Simulation summary

crystal, symmetry, theory, result
YCu3As2, P-3m1, DFT-PBEsol, conventional cell volume (Z = 1) 94.43 Å³; volume per atom 15.74 Å³
Zr5Pt4Au, P4/mmm, DFT-PBEsol, unit cell volume 178.0 Å³; number of formula units Z 1; volume per atom 17.80 Å³
As1 Ga3 Se1 Te2, Cm, r²SCAN+rVV10, volume of the conventional unit cell 379.4 Å³; number of formula units Z 2; volume per atom 27.10 Å³
anatase TiO2, I41/amd, DFT-PBEsol, volume of the conventional unit cell 136.2 Å³; number of formula units Z 4